Calculated properties

Calculations on trigonal Sc-Ag-Zn compound ScAg3Zn8 [P3m1, no. 156] with DFT (LDA) yield a net magnetic moment of 0.00 μB per formula unit.

With DFT-r2SCAN, we obtain for rhombohedral Y-Co-Os compound Y2CoOs3 [R-3m, no. 166] a net moment per formula unit of 1.12 μB.

Calculations on monoclinic Ni2PtPdFe2Co2 [P2/m, no. 10] with DFT-PBEsol (remark: another spin order may be lower) yield a net magnetic moment of 11.13 μB/formula unit.

Calculations on monoclinic lithium manganese cobalt oxide (Li2Mn2CoO8) [C2/m, no. 12] with DFT-PBEsol (remark: doubtful; another spin order may be lower) yield a total spin moment per formula unit of 3.00 μB.

With DFT-PBE, we obtain for orthorhombic chromium nickel arsenide (CrNiAs) [Pmm2, no. 25] (remark: another spin order may be lower) a M_tot per f.u. of 2.31 Bohr magnetons.

With DFT-r2SCAN, we obtain for tetragonal scandium rhodium phosphide (Sc2Rh5P2) [P4/mmm, no. 123] a net moment of 0.00 μB/formula unit.

Calculations on ScPt2Sn [Fm-3m] with DFT-r2SCAN yield a magnetic moment of 0.00 μB/formula unit.

Calculations on tetragonal Mg-Ni-Ag compound Mg3NiAg2 [P4/mmm, no. 123] with DFT-r2SCAN yield a magnetic moment per formula unit of 0.00 μB.